First-principles data

Tm₁₁S₁₄ in Cm was studied in r²SCAN, where its middle plasma frequency divided by the lowest equals 8.8.